HSE06 hybrid DFT gives Zn4AlGa3P4O4 (P1) (remark: doubtful: it includes the strain energy of another functional's geometry) an alloy formation enthalpy from the Pca21 parent compounds ZnGaPO and ZnAlPO of 0.259 meV per atom.